First-principles data

At the PET-OMat-S (machine-learned potential) level, hexagonal Mg₂Ni in P6₂22 shows a volume of the unit cell (18 atoms) of 305.6 Å³.

According to PBEsol, Ga₂Al₂SbPAs₂ in Ama2 has a unit cell volume (32 atoms) of 753.4 Å³.

According to PBE, PbIn₂ZrO₆ in R32 has a conventional cell volume (hexagonal axes) of 421.6 Å³, a number of formula units Z of 3 and a volume per atom of 14.05 Å³.

At the HSE06+D3 level, YAu3(NO2)4(NO3)16 in P-1 shows a unit cell volume of 1065 Å³ and a number of atoms in the cell of 80.